formula	symmetry	case	functional	remark	result
In2GaAlP4	P2221	-	r²SCAN+rVV10	-	crystal density 4.12 g/cm³; ΔE vs. competing phases 6 meV per atom; E_coh 3.76 eV/atom
TiAl(101) on Zr-ended CaZrO3(010) (orthorhombic perovskite structure)	-	-	r²SCAN+rVV10	-	interfacial distance 1.05 Å
orthorhombic ZnHgSe2	Pmn21, #31	n-type carriers	HSE06 with spin–orbit coupling	-	thermopower at 900 K for a doping level of 1e+18 cm⁻³ -329 uV/K; thermopower at 900 K for a doping level of 1e+19 cm⁻³ -156 uV/K
orthorhombic GaScMgO4	Imma, #74	vacancy on the magnesium sublattice	HSE06	further charges may be stable	trap level E_t − E_v (2+/0) 0.64 eV; trap depth E_c − E_t (2+/0) 4.14 eV; acceptor ionization energy (0/-) 1.47 eV; trap depth E_c − E_t (0/-) 3.31 eV; trap level E_t − E_v (-/2-) 1.50 eV; trap depth E_c − E_t (-/2-) 3.28 eV
orthorhombic GeTiO4	Pmmm, #47	-	SCAN+rVV10	-	directional harmonic mean hole mass ⟨1/m_h*⟩⁻¹ 1.651 m₀
cubic BiAuNi	F-43m, #216	-	r2SCAN	-	shear elastic modulus 23.0 GPa; elastic modulus 64.4 GPa; Poisson ratio (ν) 0.40; crystal density 13 g/cm³; bulk modulus under hydrostatic loading 107 GPa; universal anisotropic index 0.20
monoclinic AuRbH4	C2/c, #15	-	r2SCAN	-	hull distance 35 meV per atom; E_coh 2.42 eV/atom; crystal density 4.60 g/cm³; formation energy with SOC -0.189 eV/atom
Hf5S2Se6Te2	P3m1	+2.4% biaxial strain in the (0001) plane	HSE06+D3(BJ)	-	calculated electronic band gap 0.3 eV
Pt2SbAs	P3m1	-	r2SCAN	-	resistivity × MFP, worst axis 19.1 ×10⁻¹⁶ Ω m²
monoclinic Ir3LaBa4O12	C2/m, #12	-	r2SCAN	-	avg. Bader vol. (Ba) 23.6 Å³; avg. Bader vol. (La) 17.4 Å³; avg. Bader vol. (Ir) 11.5 Å³; avg. Bader vol. (O) 13.4 Å³
orthorhombic VNbP	Pnma, #62	-	r2SCAN	-	L* 79; a* value 2; CIELAB b* 3; chroma in the CIE L*a*b* colour space 3
tetragonal Pd9Mg2Ca	P4/mmm, #123	-	r2SCAN	-	imaginary part of the interband dielectric function at 3 eV 11; imaginary part of the interband dielectric function at 5 eV 5.3
cubic NiRbF3	-	-	r²SCAN+U	-	1D u_rms(Rb) at 298 K 0.095 Å; 1D u_rms(Ni) at 298 K 0.070 Å; 1D u_rms(F) at 298 K 0.098 Å
monoclinic Ag2PdCa8	C2/m, #12	-	r2SCAN	-	L* 85; a* value -3; CIELAB b* 13; chroma in the CIE L*a*b* colour space 13
orthorhombic In2Cu2PtPdZr2	Pmmm, #47	2 + 2 superlattice	r2SCAN	-	crystal density 10.10 g/cm³; mean distance to the closest neighbouring atom 2.802 Å; unit-cell parameter a 4.552 Å; unit cell dimension b 4.552 Å; length of lattice vector c 13.35 Å; average distance from Pd to its 8 nearest neighbors 2.816 Å
TaNb5Ru6	Cmmm	-	r2SCAN	-	real dielectric function ε_1(633 nm) 7.7; absorptive part ε_2 of the complex permittivity for 633 nm light 26